PBEsol+DMFT predicts that Co7 Pt1 Zn1 (Imm2) has an electronic heat capacity coefficient γ of 148.32 mJ/(mol K²).